First-principles data

r2SCAN meta-GGA gives AgAuO2 (P21/c) a single-crystal elastic constant C11 of 115 GPa, a single-crystal elastic constant C12 of 76.2 GPa, a single-crystal elastic constant C13 of 64.6 GPa, a single-crystal elastic constant C22 of 74.8 GPa, a single-crystal elastic constant C23 of 66.4 GPa and a single-crystal elastic constant C33 of 160 GPa. r2SCAN meta-GGA gives TaNiRhCu (I-4m2, #119) a single-crystal elastic constant C11 of 290 GPa, a single-crystal elastic constant C12 of 202 GPa, a single-crystal elastic constant C13 of 208 GPa, a single-crystal elastic constant C33 of 332 GPa, a single-crystal elastic constant C44 of 117 GPa and a single-crystal elastic constant C66 of 149 GPa. r2SCAN+rVV10 gives GeSb4S7 (P2_1/m, #11) a single-crystal elastic constant C11 of 44.9 GPa, a single-crystal elastic constant C12 of 25.3 GPa, a single-crystal elastic constant C13 of 13.5 GPa, a single-crystal elastic constant C22 of 96.1 GPa, a single-crystal elastic constant C23 of 15.2 GPa and a single-crystal elastic constant C33 of 32.6 GPa. r2SCAN meta-GGA gives BaPtSi (P2_13, #198) a single-crystal elastic constant C11 of 115 GPa, a single-crystal elastic constant C12 of 63.8 GPa and a single-crystal elastic constant C44 of 35.9 GPa.